D019 Fe3Ge in P63/mmc by PBEsol -> mean spin polarization of the phonon-limited electrical conductivity 55 %, phonon-limited current spin polarization P, maximized over direction 65 %, absolute value of the average spin polarisation of the phonon-limited current 55 %, phonon-limited resistivity along the most conductive direction at 300 K 10.98 micro-ohm cm